formula, case, theory, remark, formation energy for EF in the middle of the band gap [eV]
andalusite (Al2SiO5), "native aluminum interstitial (Al(i)), growth conditions giving the lowest defect formation energy", r2SCAN with HSE06 band edges, further charges may be stable, 3.18
zinc-blende InSb, "iron interstitial (Fe(i)), growth conditions giving the lowest defect formation energy", r2SCAN+rVV10 with HSE06 band edges, further charges may be stable, 2.07